Simulation summary

We ran r2SCAN on Sr2Pt3AgAs4 [#115] and found that its permittivity at 633 nm (ε1) is -5.3 and its permittivity at 633 nm (ε2) is 8.8.
We ran r²SCAN+rVV10 on C17H20N2O [#1] and found that its electrons per atom (filled shells, N 2p) is 3.7 and its band centre from the valence band top (filled shells, N 2p) is -5.63 eV.
When SbF5 [#15] is calculated with HSE06, the calculated least direct gap is 6.34 eV, the calculated band gap with spin-orbit coupling is 6.33 eV and the calculated least direct gap with spin-orbit coupling is 6.35 eV.
When hexagonal ZnSe is calculated with r2SCAN, the refractive indices for light polarised (across c) is 2.502 and the refractive indices for light polarised (along c) is 2.525. As measured, ZnSe (F-43m) has a refractive index of 2.66 (at 588 nm). As measured, ZnSe (zincblende, F-43m) has a refractive index of 2.66 (wavelength within 546-633 nm).
When CsTlFe2Cl8 [#12] is calculated with r²SCAN+U+rVV10, the energy above hull is 35 meV/atom, the density is 3.19 g/cm³ and the formation energy with spin-orbit coupling is -1.282 eV/atom.
When H2Zn2O3 [P-3m1] is calculated with MS-B86bl (remark: doubtful: it includes the strain energy of another functional's geometry), the formation energy is -1.0 eV/atom.
When C12H14N4O3 [#2] is calculated with r²SCAN + spin-orbit coupling, the valence spin splitting is 0.00 meV, the valence spin splitting coefficient α is 0.00 eV Å, the conduction spin splitting is 0.00 meV and the conduction spin splitting coefficient α is 0.00 eV Å.
When KGaGe [#194] is calculated with rSCAN, the formation energy is -0.3 eV/atom.
When C17H14O3S2 [#2] is calculated with r²SCAN+rVV10 shifted to the HSE06 gap, the refractive index at long wavelengths is 1.90, the electronic permittivity is 3.61, the refractive index at 589 nm is 1.98, the birefringence at long wavelengths is 0.331, the birefringence at 589 nm is 0.416 and the Abbe number is 14.
We ran HSE06 on In substituting for Al (site 3 of 4) in GaAl4P2As3 [Cm] (1 in 12) (remark: doubtful: it includes the strain energy of another functional's geometry) and found that its substitution energy is 0.7 eV.
We ran PBEsol+DMFT on SrMn2Sb2 [#164] (+1% equibiaxial strain in (0001)) (remark: not the ground state) and found that its largest lasting moment of a d shell in the paramagnet is 3.719 μB and its largest instantaneous moment of a d shell is 3.834 μB.
We ran r2SCAN on SrGa2Ge2 [#164] and found that its unscreened plasma energy of free electrons is 2.52 eV, its least unscreened plasma energy over polarisations is 1.88 eV, its lowest plasmon is 13.60 eV, its sunlight absorbed by an opaque piece is 54 %, its daylight through a 10 nm film is 23 % and its width of hyperbolic range is 0.00 eV.
When Ni2AuIn2 [P4/mbm] is calculated with r2SCAN (remark: metallic, and in good metals electrons carry most of the heat), the bulk over shear modulus is 3.90, the longitudinal sound speed is 3.82 km/s, the transverse sound speed is 1.67 km/s, the mean sound speed is 1.89 km/s, the Debye temperature is 223 K and the minimum lattice thermal conductivity is 0.63 W/(m K).
We ran r2SCAN on SrNi3 [#59] and found that its magnetic moment is 0.3 μB/atom.
We ran PET-OMat-S (machine-learned potential) on In2Ga2Al2N3AsP2 [P1] and found that its bulk modulus is 90 GPa.
We ran PBEsol on BeCd2O3 [#44] and found that its lowest optical phonon at the zone centre (negative if imaginary) is 64.63 cm⁻¹.
When VCd12 [#204] is calculated with PBEsol+DMFT, the largest lasting moment of a d shell in the paramagnet is 3.735 μB and the largest instantaneous moment of a d shell is 3.912 μB.
When a H interstitial (H_i) in diopside (CaMgSi2O6) (in the growth environment that most promotes this defect) is calculated with r²SCAN with HSE06 band edges, the formation energy with Fermi level in mid gap is 1.47 eV.
When MoNi5 [#65] is calculated with MACE-MPA-0 (machine-learned potential), the shear modulus (Hill average) is 94.25 GPa, the Young's modulus (Hill average) is 245.0 GPa, the Poisson's ratio (Hill average) is 0.300, the longitudinal speed of sound in a polycrystal is 5.960 km/s, the transverse speed of sound in a polycrystal is 3.187 km/s and the elastic Debye temperature is 468.0 K.
When BaCu(SeO4)2 [P-1] is calculated with r²SCAN+U, the nearest neighbours (Se–O) is 1.63 Å, the nearest neighbours (Cu–O) is 1.99 Å and the nearest neighbours (Ba–O) is 2.90 Å.
When pyrite-type RhTe2(110) surface is calculated with r²SCAN+rVV10, the work function is 4.9 eV.
We ran r2SCAN on the Mg-Sc pair (Mg_Zr–Sc_Zr) in monoclinic ZrO2 (remark: the host may rearrange around Mg_Zr–Sc_Zr(0)) and found that its transition level above valence band (0/-1) is 0.56 eV.
When Sr2Ir3CuSn4 [#115] is calculated with r2SCAN, the volume is 22 Å³/atom.
We ran mBEEF on ordered Sr0.8Ca0.2S(100) surface [#139] (4.2 Å slab) and found that its surface electron affinity is 1.9 eV.